When TiH2 (fcc, Fm-3m) at ambient pressure is measured, the density is 3.752 g/cm³. When TiH2 (δ (fcc), Fm-3m) at ambient pressure is measured, a = 4.424 Å (hydrogen-saturated, H/M = 2.0, XRD). DFT-PBEsol gives fluorite-type TiH₂ (under an applied pressure of 6 GPa) a lattice constant a of 4.323 Å, a density of 4.102 g/cm³, a mean distance to the nearest neighbour of 1.872 Å, a shortest distance from H to its first shell of neighbours of 1.872 Å, a longest distance from H to its first shell of neighbours of 1.872 Å and a change in volume of -3.618 %.